Formula, Space group, Functional, Vibrational entropy (50 K) [J/(mol K)], Vibrational entropy (100 K) [J/(mol K)], Vibrational entropy (200 K) [J/(mol K)], Vibrational entropy (298 K) [J/(mol K)], Vibrational entropy (600 K) [J/(mol K)], Vibrational entropy (1000 K) [J/(mol K)]
Ga5CoYb, "P4/mmm, No. 123", r2SCAN, 24.5, 85.4, 183.4, 247.8, 366.8, 455.0
PdIn6Ga2O8, Fm-3m, r2SCAN, 34, 117, 279, 410, 678, 887